DFT results

r²SCAN+U run on NiGaO3 (space group P-1, triclinic) finished: average on-site harmonic force constant for nickel = 382 N/m, average on-site harmonic force constant for gallium = 257 N/m, average on-site harmonic force constant for oxygen = 235 N/m
DFT-HSE06 run on Cs2TaSBr5 (space group I4mm, tetragonal) finished: theoretical direct gap E_g,dir = 3.030 eV
DFT-r2SCAN run on Ti2CP (space group P63/mmc) finished: incompressibility = 194 GPa
r²SCAN with spin–orbit coupling run on Ba2NCl (space group R-3m, rhombohedral) finished: valence-band spin-splitting energy = 0.00 meV, linear spin-splitting coefficient for holes = 0.00 eV Å, CB spin splitting = 0.00 meV, spin-splitting strength α in the conduction band = 0.00 eV Å
r²SCAN+rVV10 run on La5P4S (space group I4/mmm, tetragonal) finished: perceptual lightness L* = 62, colour parameter a* = 1, CIELAB b* = 2, C*_ab = 2
DFT-r2SCAN run on ZrIr (space group Pm-3m, cubic) finished: formation energy per atom = -0.86 eV per atom
DFT-r2SCAN run on TiNbPtAl (space group Pmmm, orthorhombic) finished: N_3d(E_F) of Ti in states/(eV·Ti atom) = 0.79, N_4d(E_F) of Nb in states/(eV·Nb atom) = 0.96, N_5d(E_F) of Pt in states/(eV·Pt atom) = 0.33, N_3p(E_F) of Al in states/(eV·Al atom) = 0.21
r²SCAN shifted to the HSE06 gap run on BaRhF5 (space group C2/c, monoclinic) finished: long-wavelength index of refraction = 1.60, electronic dielectric constant = 2.55, refractive index at a wavelength of 589 nm = 1.63, Δn(λ → ∞) = 0.106, birefringence Δn at 589 nm = 0.165, ν_d = 17
DFT-r2SCAN run on PdRuO4 (space group Cmmm, orthorhombic) finished: mean Bader atomic volume of palladium = 11.0 Å3, mean Bader atomic volume of ruthenium = 10.4 Å3, mean Bader atomic volume of oxygen = 10.6 Å3
DFT-PBEsol run on NbTi3C2 (space group Pm) finished: lowest zone-center optical phonon frequency (negative if imaginary) = 182.2 cm^-1, e-ph coupling constant = 0.428, electron mean free path λ (300 K) = 4.308 nm
r²SCAN+rVV10 run on tetragonal MgF2(100) on top of cubic Nb(100) (remark: this method missed its lab check) finished: bulk static dielectric constant of the film material along the film normal = 5.29, optical permittivity ε_opt of the film material (bulk crystal, along the film normal) = 1.96
DFT-r2SCAN run on RuBe4Cd3Sn8P16 (space group I-4, tetragonal) finished: formation energy per atom = -0.18 eV per atom
DFT-HSE06 run on Pd5TlSb (space group P4/mmm, tetragonal) finished: theoretical electronic band gap = 0.00 eV
HSE06 with spin–orbit coupling run on GaAl3P4 (space group P-43m), holes finished: maximum power factor per unit relaxation time (PF/τ) at 300 K = 20 ×10¹⁰ W/(m K² s), maximum power factor per unit relaxation time (PF/τ) at 600 K = 54 ×10¹⁰ W/(m K² s), maximum power factor per unit relaxation time (PF/τ) at 900 K = 96 ×10¹⁰ W/(m K² s)
DFT-r2SCAN run on YbPb (space group P4/mmm), (001) surface, ending in Pb over Yb finished: work function Φ = 4.60 eV
r²SCAN+rVV10 run on tetragonal TiAlN2(110) [rock salt (100)] on top of cubic NiAl(110) finished: work of separation = 1.70 J m-2, shortest film–substrate distance = 2.01 angstrom, work function difference (film minus the substrate) = -2.41 eV
DFT-r2SCAN run on TiPdSi2 (space group P4/mmm, tetragonal), (001) biaxial strain, ε = +1% finished: strain component in the direction normal to (001) = -1.071 %
r²SCAN with spin–orbit coupling run on Zr3CoN (space group Cmcm, orthorhombic) finished: μ₀M_spin = 0.11 T
r²SCAN+rVV10 run on Ca4Se3S (space group P2/c, monoclinic) finished: stiffness matrix element C11 = 105 GPa, stiffness matrix element C12 = 27.7 GPa, stiffness matrix element C13 = 35.1 GPa, stiffness matrix element C22 = 105 GPa, stiffness matrix element C23 = 35.2 GPa, stiffness matrix element C33 = 97.6 GPa
r²SCAN+rVV10 run on C2/m Ni3Sn4(100) on Pbam Bi2Al4O9(001) finished: shortest film–substrate distance = 1.88 angstrom
DFT-r2SCAN run on CaTa2O6 (calcium metatantalate) (space group Pnma, orthorhombic), neutral point defect V_{O}, under oxygen-rich conditions, 8d position at fractional coordinates 0.02, 0.54, 0.27 finished: unrelaxed defect formation energy = 6.62 eV, ΔM_tot = 0.0 Bohr magnetons
r²SCAN+rVV10 run on K3YSc2Se6 (space group C2/m, monoclinic) finished: atomic volume = 26.6 Å³ per atom
r²SCAN+U run on Sr2FeHfO6 (space group P4/mmm) finished: 3d-projected electron count per Fe site in the occupied bands = 5.6, band center ε_3d − E_F of occupied Fe states = -6.26 eV, 5d-projected electron count per Hf site in the occupied bands = 1.8, band center ε_5d − E_F of occupied Hf states = -3.75 eV, 2p-projected electron count per O site in the occupied bands = 5.1, band center ε_2p − E_F of occupied O states = -2.62 eV
OFR2 run on BaRh2Sn (space group Pmmn, orthorhombic) finished: DOS within ~0.2 eV of E_F = 0.746 states/eV per atom